Simulation summary

Compound & Space group & Functional & Closest Na–As contact distance [angstrom] & Closest Na–Bi contact distance [angstrom] & Closest Cs–As contact distance [angstrom] & Closest Cs–Na contact distance [angstrom] \\
\hline
BiNa$_2$Cs$_4$As & P-6m2 & r2SCAN+rVV10 & 3.27 & 3.27 & 3.79 & 3.79 \\